Calculated properties

Task: estimate the DFT (r2SCAN) result for Ti6Cr6Ge3SiSb2 in P-6.
Answer: net moment per formula unit 10.88 μB

Q: What does DFT (r2SCAN) give for lutetium nickel arsenide (LuNiAs) in F-43m?
A: The magnetic moment is 0.00 μB per formula unit.

Q: What does DFT (r2SCAN) give for Heusler Ru<sub>2</sub>NbGa?
A: The net moment is 0.00 μB/formula unit.

Task: estimate the DFT (r2SCAN) result for NH<sub>4</sub>GeF<sub>3</sub> in R3m.
Answer: total spin moment 0.00 μB/formula unit

Task: estimate the r2SCAN+U+rVV10 result for cobalt vanadium oxide (Co<sub>2</sub>VO<sub>4</sub>) in I4<sub>1</sub>/amd.
Answer: magnetic moment per formula unit 5.00 μB

Task: estimate the DFT (r2SCAN) result for chromium titanium sulfide (CrTi<sub>6</sub>S<sub>8</sub>) in Pm (remark: the magnetic order is undecided).
Answer: net magnetic moment 0.3 μB per formula unit

Q: What does DFT (PBE) give for titanium cobalt silicide (Ti<sub>3</sub>Co<sub>2</sub>Si<sub>3</sub>) in P6<sub>3</sub>/mcm?
A: The magnetic moment is 0.00 μB/formula unit.

Q: What does WC give for cadmium chromium vanadium oxide (CdCr<sub>2</sub>VO<sub>6</sub>) in R3 (remark: another spin order may be lower)?
A: The total spin moment is 7.0 μB per formula unit.